Computed values

formula; space group; method; result
C40 CrSi₂; P6₂22; rev-vdW-DF2; "unit cell volume 106.5 Å³; number of atoms in the cell 9"
Cd2ZnSeTe2; P3m1; revPBE+D3(BJ); "unit cell volume 178.8 Å³; number of atoms in the cell 6"
Zr₄MnFe₃ intermetallic; P4/mmm; HSE06 hybrid DFT; "unit cell volume (8 atoms) 126.3 Å³; volume per atom 15.79 Å³"
HfFeCoGa; F-43m; revTPSS; unit cell volume (16 atoms) 207.8 Å³
NbW₄Mo₅ intermetallic; P4/mmm; PET-OMat-S (machine-learned potential); unit cell volume (10 atoms) 161.6 Å³
HfPdNiGa intermetallic; F-43m; MS-B86bl; "unit cell volume 239.1 Å³; number of atoms in the cell 16"
MgCuCd₂Se₄ (magnesium copper cadmium selenide); I-42m; DFT (PBEsol); "unit cell volume 406.0 Å³; number of atoms in the cell 16"
WOCl₄; P-1; HSE06+D3(BJ); "unit cell volume 283.9 Å³; number of atoms in the cell 12"
Zn₄MgS₃Te₂; R3m; r2SCAN meta-GGA; "unit cell volume (hexagonal axes) 712.5 Å³; number of formula units Z 3; volume per atom 23.75 Å³"
RuSn2; I4/mcm; r2SCAN meta-GGA; "unit cell volume 235.5 Å³; number of formula units Z 4"
NbS2; C2/m; DFT-LDA; unit cell volume (6 atoms) 106.8 Å³
WMo₂Si₆ (tungsten molybdenum silicide); C222; PET-MAD-S 1.6 (machine-learned potential); "unit cell volume 238.7 Å³; number of formula units Z 2; volume per atom 13.26 Å³"